Simulation summary

epsilon-InSe
functional: DFT (r2SCAN)
Kurtz–Perry effective second-harmonic generation coefficient dKP: 26.9 pm/V
largest nonlinear optical coefficient d with fundamental and second harmonic polarised in the same direction: 38.9 pm/V
Miller's ratio: 0.111 pm/V

Bi6ZnO8(SO4)2 [C2, #5]
functional: DFT (r2SCAN)
Kurtz–Perry effective second-harmonic generation coefficient dKP: 1.01 pm/V
largest nonlinear optical coefficient d with fundamental and second harmonic polarised in the same direction: 1.64 pm/V
Miller's ratio: 0.028 pm/V

SiSe [Cmc2_1, #36]
functional: DFT (r2SCAN)
Kurtz–Perry effective second-harmonic generation coefficient dKP: 582 pm/V
largest nonlinear optical coefficient d with fundamental and second harmonic polarised in the same direction: 1350 pm/V
Miller's ratio: 1.984 pm/V

MgSnAsP [Cc, #9]
functional: DFT (r2SCAN)
Kurtz–Perry effective second-harmonic generation coefficient dKP: 63.9 pm/V
largest nonlinear optical coefficient d with fundamental and second harmonic polarised in the same direction: 89.1 pm/V
Miller's ratio: 0.133 pm/V

Na2PtSe2 [Cmc2_1, #36]
functional: DFT (r2SCAN)
Kurtz–Perry effective second-harmonic generation coefficient dKP: 27.7 pm/V
largest nonlinear optical coefficient d with fundamental and second harmonic polarised in the same direction: 49.1 pm/V
Miller's ratio: 0.159 pm/V

ordered BeTe0.75Se0.25 [P-4m2, #115]
functional: DFT (r2SCAN)
Kurtz–Perry effective second-harmonic generation coefficient dKP: 4.97 pm/V
largest nonlinear optical coefficient d with fundamental and second harmonic polarised in the same direction: 6.79 pm/V
Miller's ratio: 0.028 pm/V

BiInS3 [Ama2, #40]
functional: DFT (r2SCAN)
Kurtz–Perry effective second-harmonic generation coefficient dKP: 8.13 pm/V
largest nonlinear optical coefficient d with fundamental and second harmonic polarised in the same direction: 15.6 pm/V
Miller's ratio: 0.023 pm/V

SnGe3S4 [Pm]
functional: DFT (r2SCAN)
Kurtz–Perry effective second-harmonic generation coefficient dKP: 32.4 pm/V
largest nonlinear optical coefficient d with fundamental and second harmonic polarised in the same direction: 53.3 pm/V
Miller's ratio: 0.030 pm/V

Ba3MgTaNbO9 [P3m1, #156]
functional: DFT (r2SCAN)
Kurtz–Perry effective second-harmonic generation coefficient dKP: 1.18 pm/V
largest nonlinear optical coefficient d with fundamental and second harmonic polarised in the same direction: 1.71 pm/V
Miller's ratio: 0.031 pm/V

Al3AsTe3 [Cm, #8]
functional: DFT (r2SCAN)
Kurtz–Perry effective second-harmonic generation coefficient dKP: 35.9 pm/V
largest nonlinear optical coefficient d with fundamental and second harmonic polarised in the same direction: 58.5 pm/V
Miller's ratio: 0.116 pm/V

CdC2H3PO3·H2O [Pmn2_1, #31]
functional: DFT (r2SCAN)
Kurtz–Perry effective second-harmonic generation coefficient dKP: 0.44 pm/V
largest nonlinear optical coefficient d with fundamental and second harmonic polarised in the same direction: 1.03 pm/V
Miller's ratio: 0.076 pm/V

ordered ZnTe0.25Se0.75 [P-43m, #215]
functional: DFT (r2SCAN)
Kurtz–Perry effective second-harmonic generation coefficient dKP: 23.2 pm/V
largest nonlinear optical coefficient d with fundamental and second harmonic polarised in the same direction: 31.6 pm/V
refr. index: 2.609
Miller's ratio: 0.118 pm/V

NaHSO4·H2O [Cc, #9]
functional: DFT (r2SCAN)
Kurtz–Perry effective second-harmonic generation coefficient dKP: 0.33 pm/V
largest nonlinear optical coefficient d with fundamental and second harmonic polarised in the same direction: 0.43 pm/V
Miller's ratio: 0.219 pm/V

wurtzite LaN
functional: DFT (r2SCAN)
Kurtz–Perry effective second-harmonic generation coefficient dKP: 16.9 pm/V
largest nonlinear optical coefficient d with fundamental and second harmonic polarised in the same direction: 34.7 pm/V
Miller's ratio: 0.099 pm/V

YBiO3 [R3c, #161]
functional: DFT (r2SCAN)
Kurtz–Perry effective second-harmonic generation coefficient dKP: 9.32 pm/V
largest nonlinear optical coefficient d with fundamental and second harmonic polarised in the same direction: 12.4 pm/V
Miller's ratio: 0.160 pm/V